Within r2SCAN meta-GGA, Ag16Hg8Ge7WS32 in P1 (remark: the magnetic order is undecided) is found to have a largest atomic moment of 0.82 μB, a magnetisation of 0.02 T and a lead of parallel spins over the best other order of 0.0 meV per magnetic atom.
Within r²SCAN with spin–orbit coupling, electrons in BaSiN2 in Cmce is found to have a Seebeck coefficient at 600 K (doping 1e+18 per cm³) of -724 μV/K, a Seebeck coefficient at 600 K (doping 1e+19 per cm³) of -526 μV/K, a Seebeck coefficient at 600 K (doping 1e+20 per cm³) of -330 μV/K and a Seebeck coefficient at 600 K (doping 1e+21 per cm³) of -149 μV/K.